DFT results

rock-salt ScP in Fm-3m; GGA-PBEsol; cell volume (Z = 4) 144.8 Å³
SrCu2Te2 in #139; PET-MAD-S 1.6 (machine-learned potential); unit cell volume (10 atoms) 243.7 Å³; volume per atom 24.37 Å³
Ni9MnO10 in #12; r2SCAN+U; conventional cell volume 744.8 Å³; number of formula units Z 4; volume per atom 9.310 Å³
ScPd2In7 in #139; SevenNet-0 (machine-learned potential); unit-cell volume 458.4 Å³; number of formula units Z 2
Sc3Pt2Ga in #71; r²SCAN; conventional cell volume (Z = 2) 225.3 Å³
NaNO2 in Imm2; SevenNet-0 (machine-learned potential); unit cell volume 110.7 Å³; number of formula units Z 2
CsLiCdO2 in #12; r²SCAN; unit cell volume (Z = 4) 348.7 Å³; volume per atom 17.44 Å³
Pb4Se2TeS in #8; HSE; conventional cell volume 478.5 Å³; number of formula units Z 2; volume per atom 29.91 Å³